First-principles data

* TaPd2Zn (P4/mmm): DFT-r2SCAN shear elastic modulus 75.7 GPa, Young's modulus 200 GPa, ν 0.32, calculated density 12.7 g/cc, bulk modulus B 189 GPa, Ranganathan–Ostoja-Starzewski anisotropy index 0.89
* K2Al2O3F2 (C2/m): DFT-r2SCAN shear elastic modulus 23.9 GPa, Young's modulus 61.0 GPa, ν 0.28, calculated density 2.60 g/cc, bulk modulus B 45.2 GPa, Ranganathan–Ostoja-Starzewski anisotropy index 1.1
* Cu3PdO4 (Cmmm): r2SCAN+U+rVV10 shear elastic modulus 27 GPa, Young's modulus 78 GPa
* Co3GaSnS2 (R-3m): r2SCAN+rVV10 shear elastic modulus 78 GPa, Young's modulus 195 GPa
* MgNb3Fe8 (R3m): DFT-r2SCAN shear elastic modulus 91.3 GPa, Young's modulus 227 GPa, ν 0.24, calculated density 7.63 g/cc, bulk modulus B 148 GPa, Ranganathan–Ostoja-Starzewski anisotropy index 0.16
* Al2Si2O7 (P21/c): DFT-r2SCAN shear elastic modulus 121 GPa, Young's modulus 299 GPa
* HfSb2 (P4/nmm): DFT-r2SCAN shear elastic modulus 36.7 GPa, Young's modulus 97.4 GPa, ν 0.33, calculated density 9.65 g/cc, bulk modulus B 93.3 GPa, Ranganathan–Ostoja-Starzewski anisotropy index 2.1
* Nb5Ge3C (P6_3/mcm): DFT-r2SCAN shear elastic modulus 112 GPa, Young's modulus 283 GPa, ν 0.26, calculated density 8.36 g/cc, bulk modulus B 193 GPa, Ranganathan–Ostoja-Starzewski anisotropy index 0.05
* Zr2C (P-3m1): DFT-r2SCAN shear elastic modulus 51 GPa
* Sr6CdHf(BO3)6 (R-3): DFT-r2SCAN shear elastic modulus 42 GPa, Young's modulus 108 GPa
* Sr2Pd3PtGe4 (P-4m2): DFT-r2SCAN shear elastic modulus 32.0 GPa, Young's modulus 86.3 GPa, ν 0.35, calculated density 8.24 g/cc, bulk modulus B 95.2 GPa, Ranganathan–Ostoja-Starzewski anisotropy index 0.89
* 2H-CuScO2: r2SCAN+U shear elastic modulus 47 GPa, Young's modulus 128 GPa
* BaZr4(AsO4)6 (R-3): DFT-r2SCAN shear elastic modulus 36.5 GPa, Young's modulus 87.1 GPa, ν 0.19, calculated density 3.90 g/cc, bulk modulus B 42.9 GPa, Ranganathan–Ostoja-Starzewski anisotropy index 1.1
* ThSe2Cl2 (C2/m): r2SCAN+rVV10 shear elastic modulus 10.4 GPa, Young's modulus 26.9 GPa, ν 0.29, calculated density 5.21 g/cc, bulk modulus B 18.4 GPa, Ranganathan–Ostoja-Starzewski anisotropy index 0.91
* SiTe2 (Fdd2): DFT-r2SCAN shear elastic modulus 9 GPa, Young's modulus 22 GPa
* BiReO4 (Cmcm): DFT-r2SCAN shear elastic modulus 70 GPa, Young's modulus 181 GPa
* Y2Ru3Ir (P63/mmc): DFT-r2SCAN shear elastic modulus 58.0 GPa, Young's modulus 158 GPa, ν 0.36, calculated density 10.6 g/cc, bulk modulus B 188 GPa, Ranganathan–Ostoja-Starzewski anisotropy index 0.21
* Sc4RhPt3 (P4/mmm): DFT-r2SCAN shear elastic modulus 40.2 GPa, Young's modulus 111 GPa, ν 0.38, calculated density 10.3 g/cc, bulk modulus B 151 GPa, Ranganathan–Ostoja-Starzewski anisotropy index 0.92
* AgPdF4 (P2_1/c): DFT-r2SCAN shear elastic modulus 18.1 GPa, Young's modulus 49.5 GPa, ν 0.36, calculated density 5.95 g/cc, bulk modulus B 54.6 GPa, Ranganathan–Ostoja-Starzewski anisotropy index 1.8
* CoGe2 (Cmce): DFT-r2SCAN shear elastic modulus 78.4 GPa, Young's modulus 199 GPa, ν 0.27, calculated density 8.00 g/cc, bulk modulus B 145 GPa, Ranganathan–Ostoja-Starzewski anisotropy index 0.03 [experiment: CoGe2 (face-centered orthorhombic): density = 7.5 g/cm³]
* GaZr2SiTe2 (P-4m2): DFT-r2SCAN shear elastic modulus 33 GPa, Young's modulus 78 GPa
* ordered Hf0.5Ti0.5Rh3 (P4/mmm): DFT-r2SCAN shear elastic modulus 129 GPa, Young's modulus 329 GPa, ν 0.28, calculated density 12.1 g/cc, bulk modulus B 246 GPa, Ranganathan–Ostoja-Starzewski anisotropy index 0.54
* Cs2LiRh3F12 (R-3m): DFT-r2SCAN shear elastic modulus 24.9 GPa, Young's modulus 63.7 GPa, ν 0.28, calculated density 4.83 g/cc, bulk modulus B 47.6 GPa, Ranganathan–Ostoja-Starzewski anisotropy index 0.56
* SrMg2Pt (Cmcm): DFT-r2SCAN shear elastic modulus 22.4 GPa, Young's modulus 57.3 GPa, ν 0.28, calculated density 5.52 g/cc, bulk modulus B 42.7 GPa, Ranganathan–Ostoja-Starzewski anisotropy index 0.25